DFT results

Calculations on Li2PaF6 [P-31m] with HSE06 yield a calculated band-gap energy of 3.81 eV.

With HSE06, we obtain for HI [C2/c] a calculated band-gap energy of 4.23 eV.